Simulation summary

compound & space group & functional & result \\
\hline
NaCaRhH6 (sodium calcium rhodium hydride) & F-43m & DFT (r2SCAN) & m*_DOS (electrons) 1.1 m0; NC (300 K) 2.8e+19 cm⁻³; energy distance from the lowest conduction band to the next 2.86 eV; effective hole mass 8.7 m0; m*_DOS,h 35 m0; VB effective density of states at 300 K 5.2e+21 cm⁻³ \\
Sr2Ag6Zn & P-3m1 & DFT (r2SCAN) & interband ε2 at 0.5 eV 120; interband ε2 at 0.75 eV 65; interband ε2 at 1 eV 39; interband ε2 at 1.25 eV 26; interband ε2 at 1.5 eV 17; interband ε2 at 2 eV 9.9 \\